First-principles data

Task: estimate the DFT-HSE06 result for MnCuCl₆ (space group C2/m).
Answer: max. abs. magnetic moment per Mn atom (within atomic spheres) 3.17 μB, max. abs. magnetic moment per Cu atom (within atomic spheres) 0.65 μB and max. abs. magnetic moment per Cl atom (within atomic spheres) 0.13 μB